{"formula": "Sn3WO6", "sg": "C2/c, monoclinic", "xc": "r2SCAN and r2SCAN+rVV10", "static dielectric constant κ": 28.0}
{"formula": "Sr2GeSiN4", "sg": "I-4, tetragonal", "case": "with the lattice vectors of Ca2GeSiN4", "xc": "r2SCAN+D3(BJ)", "static dielectric constant κ": 11.3}